Calculated properties

formula, theory, calculated energy by which filled surface states extend into the bandgap [eV]
Ruddlesden–Popper Ba₃Zr₂O₇, a search for surface states (r2SCAN), 0.00